When Hg$_{2}$BeS$_{2}$Se (space group P3m1, no. 156) is calculated with GGA-PBEsol, the cell volume V (Z = 1) is 135.0 Å³.
We ran HSE on InCdLiSe$_{3}$ (space group Cm, no. 8) and found that its conventional cell volume is 326.0 Å³ and its number of formula units Z is 2.
When CsInS2 (space group I4/mcm) is calculated with GGA-PBE, the conventional cell volume (16 atoms) is 510.1 Å³.
We ran GAM on CuPd$_{5}$Mn$_{2}$ (space group I4/mmm, no. 139) and found that its volume of the conventional unit cell (Z = 2) is 250.6 Å³.
We ran r²SCAN on GaAu$_{4}$Ag$_{2}$Ca (space group R-3m, no. 166) and found that its unit cell volume (hexagonal axes) is 445.4 Å³ and its number of atoms in the cell is 24.
We ran PBE0 on Cs$_{3}$Sb$_{2}$Br$_{9}$ (space group P-3m1, no. 164) and found that its unit cell volume is 561.7 Å³ and its number of formula units Z is 1.
We ran r²SCAN on Cs3Li2GaMo4O16 (space group I-42d) and found that its unit-cell volume is 1813 Å³ and its number of atoms in the cell is 104.
When CsCl-type LaMg is calculated with r2SCAN+D3(BJ), the unit cell volume is 61.28 Å³ and the number of formula units Z is 1.
We ran DFT-LDA on SnNiCuAg (space group F-43m, no. 216) and found that its unit cell volume (Z = 4) is 231.9 Å³.
When Ni$_{2}$Si (space group Pnma, no. 62) is calculated with revPBE+D3, the conventional cell volume (12 atoms) is 125.0 Å³.
When Ag$_{6}$YO$_{8}$Cl (space group Fm-3m, no. 225) is calculated with r²SCAN, the volume of the unit cell is 969.0 Å³ and the number of atoms in the cell is 64.
When ReBi$_{2}$CuO$_{6}$ (space group C2/m, no. 12) is calculated with r²SCAN, the volume of the conventional unit cell is 266.6 Å³ and the number of atoms in the cell is 20.